Computed values

[DFT (r2SCAN)] Zn2Ru2Cr (I4/mmm): energy above hull = 100 meV/atom, cohesive energy = 3.80 eV/atom, states at Fermi level = 0.80 per eV per atom, unenhanced Sommerfeld coefficient = 9.35 mJ/(mol K²), density = 9.63 g/cm³
[DFT (r2SCAN)] AuRuZr2 (P4/mmm): energy above hull = 79 meV/atom, cohesive energy = 5.86 eV/atom, states at Fermi level = 0.77 per eV per atom, unenhanced Sommerfeld coefficient = 7.24 mJ/(mol K²), density = 10.69 g/cm³, formation energy with spin-orbit coupling = -0.598 eV/atom